DFT results

Calculations on Sc2BaSe4 (Pnma) with r2SCAN+rVV10 yield a m*h,a of 0.30 m_e, an effective hole mass along the crystallographic c axis of 1.2 m_e and an effective mass of holes in the b direction of 1.7 m_e.
Calculations on Nd4GeO8 (Pnma) with DFT-r2SCAN yield an effective hole mass along the crystallographic c axis of 0.85 m_e and an effective mass of holes in the b direction of 7.6 m_e.